DFT results

We ran DD-RSH-CAM with spin-orbit coupling on K2TeS2 (No. 36) and found that its computed band gap Eg is 2.19 eV.
We ran HSE06 on CaUO4 (R-3m) and found that its computed band gap Eg is 3.89 eV.
When In4GaP4Bi (R3m) is calculated with HSE06, the computed band gap Eg is 0.00 eV.
We ran HSE06 on the random-alloy phase of La0.25Gd1.75O3 (No. 164) and found that its computed band gap Eg is 5.49 eV.
We ran r²SCAN on Al5Ni2IrRu2 (No. 99) (ε_[100] = -3%, uniaxial) and found that its computed band gap Eg is 0.00 eV.
When Ru2O2BrF3 (No. 5) is calculated with vdW-DF-cx, the computed band gap Eg is 0.00 eV.
When TiInO (No. 36) is calculated with r²SCAN, the computed band gap Eg is 0.00 eV.
When Ta8AlGaGe2 (P422) is calculated with vdW-DF2, the computed band gap Eg is 0.00 eV.
We ran r²SCAN on LaPtGa (Pnma) and found that its computed band gap Eg is 0.00 eV.
We ran HSE06 on WPdYb2O6 (No. 12) and found that its computed band gap Eg is 0.00 eV.
When ordered Mg0.2Cd0.8Te (No. 119) is calculated with BEEF-vdW, the computed band gap Eg is 0.84 eV.
We ran HSE06 on Ga6Cs2Ge3Te14 (No. 164) and found that its computed band gap Eg is 0.99 eV.